P3O4F5 in P1 by r2SCAN+D4 -> E$_f$ -2.40 eV per atom
Sn$_4$SeBr$_6$ in Cm by r2SCAN+rVV10 -> E$_f$ -0.73 eV per atom
K$_2$MgH$_4$ in I4/mmm by HSE06+D3 -> E$_f$ -0.37 eV per atom
Hf3TiN4 in Pm-3m by DFT-PBEsol -> E$_f$ -1.96 eV per atom
LiPt$_2$Cd in P4/mmm by DFT-r2SCAN -> E$_f$ -0.43 eV per atom
CsMg$_4$Sb$_3$ in P4/mmm, non-spin-polarized by DFT-PBE -> E$_f$ -0.51 eV per atom
In4As3Sb in I-42m by PET-OMAD-S (machine-learned potential) -> E$_f$ -0.16 eV per atom
Ba$_2$H$_2$ICl in P4mm by r2SCAN+rVV10 -> E$_f$ -1.66 eV per atom